DFT results

## silver tetrafluoroaurate in I4/mcm, no. 140, vacant silver site, in the growth limit that most favours this defect
r2SCAN with HSE06 band edges results
remark: further charges may be stable
formation energy with Fermi level in mid gap: -0.28 eV

## CuAu-ordered InAlAs2 in P-4m2, no. 115, aluminum on the indium site, in the growth limit that most favours this defect
r2SCAN+rVV10 with HSE06 band edges results
formation energy with Fermi level in mid gap: 0.00 eV

## Y2Hf2O5Se2 in I4/mmm, no. 139, vacant yttrium site, in the growth limit that most favours this defect
r2SCAN with HSE06 band edges results
formation energy with Fermi level in mid gap: 0.23 eV

## bismuth platinate pyrochlore, vacant platinum site, at the chemical potentials of the host's decomposition phases
r2SCAN with HSE06 band edges results
remark: further charges may be stable
formation energy with Fermi level in mid gap: 2.41 eV

## natrotantite (Na2Ta4O11), substitutional gadolinium impurity at the sodium site, in the growth limit that most favours this defect
r2SCAN with HSE06 band edges results
remark: further charges may be stable
formation energy with Fermi level in mid gap: -2.84 eV

## 3R-CuRhO2, substitutional sulfur impurity at the oxygen site, in the growth limit that most favours this defect
r2SCAN with HSE06 band edges results
formation energy with Fermi level in mid gap: 1.22 eV

## Lu3B5O12 in Pmna, no. 53, vacant boron site, Wyckoff position 8i (0.2, 0.47, 0.85), at the chemical potential limit that most favours the defect
r2SCAN with HSE06 band edges results
remark: further charges may be stable
formation energy with Fermi level in mid gap: 0.68 eV

## K4Er3ScO8 in R-3m, O vacancy, site 18h at 0.16 0.84 0.56, in the growth that favours it most
r2SCAN with HSE06 band edges results
remark: further charges may be stable
formation energy with Fermi level in mid gap: 0.93 eV

## Sr2P2S6 in P2_1/c, no. 14, vacant phosphorus site, in the growth limit that most favours this defect
r2SCAN with HSE06 band edges results
remark: further charges may be stable
formation energy with Fermi level in mid gap: 1.72 eV

## ZB indium(III) arsenide, substitutional boron impurity at the arsenic site, in the growth limit that most favours this defect
r2SCAN+rVV10 with HSE06 band edges results
remark: further charges may be stable
formation energy with Fermi level in mid gap: 2.91 eV

## TiSiO4 in F-43m, interstitial Si, in the growth that favours it most
r2SCAN with HSE06 band edges results
remark: further charges may be stable
formation energy with Fermi level in mid gap: 3.05 eV

## half-Heusler ScNiSb in F-43m, no. 216, vacant nickel site, in the growth limit that most favours this defect
r2SCAN with HSE06 band edges results
formation energy with Fermi level in mid gap: 0.34 eV